1. hexagonal Ir3V (P63/mmc): r2SCAN cell volume V 110.2 Å³, number of atoms in the cell 8
2. tetragonal BeZn2MgTe4 (I-4): r2SCAN cell volume V 451.4 Å³, number of atoms in the cell 16
3. tetragonal AlAgBa (P4/nmm): SOGGA cell volume V (6 atoms) 166.1 Å³
4. cubic IrV2Ti (F-43m): r2SCAN cell volume V 222.3 Å³, number of formula units Z 4
5. rhombohedral TlCsO2 (R-3m): PBEsol cell volume V (hexagonal axes) 215.2 Å³, number of atoms in the cell 12, volume per atom 17.93 Å³
6. rhombohedral RuNaF6 (R-3): PBEsol (remark: doubtful: two programs disagree under PBEsol) cell volume V (hexagonal axes, Z = 3) 400.4 Å³
7. orthorhombic Pb3HfO8 (Immm): HSE06 cell volume V 323.1 Å³, number of atoms in the cell 24
8. MgCu2VO4 (P-6m2): PBE cell volume V 93.56 Å³, number of formula units Z 1, volume per atom 11.70 Å³
9. germanium (Ge): GFN1-xTB (tight binding) cell volume V (8 atoms) 195.2 Å³
10. tetragonal zirconium diantimonide (ZrSb2) (P4/nmm): r²SCAN+rVV10 cell volume V (Z = 2) 146.0 Å³, volume per atom 24.34 Å³
11. cubic AuRhNb6 (Pm-3): r2SCAN cell volume V 139.1 Å³, number of atoms in the cell 8
12. trigonal ScPd2Te4 (P-3m1): r²SCAN+rVV10 cell volume V 166.1 Å³, number of formula units Z 1
13. SnTe2O6 (Pa-3): PBEsol cell volume V (Z = 4) 610.4 Å³, volume per atom 16.95 Å³
14. monoclinic Sc6GeS5 (C2/m): HISS cell volume V 432.4 Å³, number of atoms in the cell 24, volume per atom 18.02 Å³
15. zinc-blende BP (F-43m): WC cell volume V (8 atoms) 94.65 Å³, volume per atom 11.83 Å³
16. monoclinic Zr2HfI2Br4 (Cm): rev-vdW-DF2 cell volume V (18 atoms) 482.0 Å³
17. orthorhombic RhFe2TbGe2 (Cmmm): PBE cell volume V 189.0 Å³, number of formula units Z 2
18. tetragonal AgCa2SrN (P4/mmm): PBEsol cell volume V 120.3 Å³, number of formula units Z 1, volume per atom 24.05 Å³
19. willemite-II silicon nitride: PET-OMAD-S (machine-learned potential) cell volume V (28 atoms) 269.4 Å³, volume per atom 9.620 Å³
20. triclinic Sn16Zn15HfSb16P16 (P1): r²SCAN+rVV10 cell volume V 1703 Å³, number of formula units Z 1, volume per atom 26.61 Å³
21. triclinic Ga7MnAg8O8SeS7 (P1): r2SCAN cell volume V 596.8 Å³, number of formula units Z 1, volume per atom 18.65 Å³
22. AuInO2 (P63/mmc): SevenNet-0 (machine-learned potential) cell volume V 123.3 Å³, number of atoms in the cell 8
23. Ca5Sn2P6 (Pbam): r2SCAN cell volume V 620.6 Å³, number of formula units Z 2
24. rhombohedral Zn2Cd2NaAs3 (R-3m): r2SCAN cell volume V (hexagonal axes) 547.0 Å³, number of formula units Z 3, volume per atom 22.79 Å³